First-principles data

According to PBEsol, In3Se2S2 in C2/m, no. 12 (-1.5% biaxial strain in the (001) plane) has a lowest optical phonon at the zone centre (negative if imaginary) of 57.20 cm⁻¹.
At the r2SCAN+rVV10 level, Bi2Pd in I4/mcm, no. 140 shows a bulk modulus of 87 GPa.
At the HSE06 level, the (100) face of ordered In0.25Al0.75Sb in P-43m, no. 215 (half a layer of InAl termination above 2 Sb, from the bulk band edges) shows a surface ionization energy of 5.09 eV.
At the GW (G₀W₀@r2SCAN) level, Sn3O4 in Pbam, no. 55 shows a calculated smallest direct gap of 1.834 eV.
According to r2SCAN+D3(BJ)-ATM, the (11-20) face of IrO3 in R-3c, no. 167 (9.6 Å film) has a density of states within about 0.2 eV of the Fermi level of 0.512 states/eV per atom.
According to LDA, an atomically thin sheet of SnWS4 in Pmmn, no. 59 (3 layers) has a cleavage energy of 0.35 J/m².
According to r2SCAN, the (01-12) face of RuFe2Sr3O9 in P-3m1, no. 164 (half a layer of O termination above SrRuO) has a work function of 4.40 eV.
According to r2SCAN, AgBi2Se3F in P21/m has a bulk modulus of 59 GPa.
At the r2SCAN+rVV10 level, Hg5Te4S in R3m shows a mean Bader basin volume (Hg) of 29.1 Å³, a mean Bader basin volume (Te) of 38.4 Å³ and a mean Bader basin volume (S) of 29.2 Å³.
At the r2SCAN with spin–orbit coupling level, rhombohedral FeBiO3 in R3c, no. 161 shows a magnetic anisotropy constant of -0.060 MJ/m³ and a magnetic anisotropy energy of -0.024 meV per magnetic atom.
At the r2SCAN level, YScGe2O7 in C2 shows a largest Pockels coefficient of 2.05 pm/V, a largest n3r of 13.0 pm/V and a largest n3r over the permittivity along the field of 1.24 pm/V.
According to r2SCAN+rVV10, C5H12BaCl2O11P2 in C2/m has a mean electron effective mass of 4.30 electron masses.
At the r2SCAN level, Ru4FeSc3 in P4/mmm, no. 123 shows a states at the Fermi level per eV per atom of its element (Sc 3d) of 0.36, a states at the Fermi level per eV per atom of its element (Fe 3d) of 0.33 and a states at the Fermi level per eV per atom of its element (Ru 4d) of 0.85.
At the r2SCAN level, RuGe in Pm-3m, no. 221 shows an electrons per atom (filled shells, Ru 4d) of 7.5, a band centre from the Fermi level (filled shells, Ru 4d) of -3.03 eV, an electrons per atom (filled shells, Ge 4s) of 1.3, a band centre from the Fermi level (filled shells, Ge 4s) of -10.04 eV, an electrons per atom (filled shells, Ge 4p) of 2.5 and a band centre from the Fermi level (filled shells, Ge 4p) of -5.13 eV.
At the r2SCAN level, Zn4Ni2Y in P42/mnm, no. 136 shows a colour CIELAB (L*) of 81, a colour CIELAB (a*) of 4, a colour CIELAB (b*) of 3 and a colour CIELAB (C*) of 5.
At the r2SCAN+rVV10 level, C13H9CoNO5 in C2/c shows a field gradient Vzz (N) of 5.31 ×10²¹ V/m², a field gradient's asymmetry (N) of 0.42, a quadrupole coupling size (N) of 2.63 MHz, a highest NQR line (N) of 2.25 MHz, a field gradient Vzz (Co) of 10.1 ×10²¹ V/m² and a field gradient's asymmetry (Co) of 0.41.